DFT results

Within r²SCAN, Y2MnSe2S2 (space group Imma, No. 74) (remark: doubtful: it includes the strain energy of another functional's geometry) is found to have an enthalpy of mixing ΔH_mix from the Fd-3m end members Y2MnS4 and Y2MnSe4 of 5.504 meV/atom.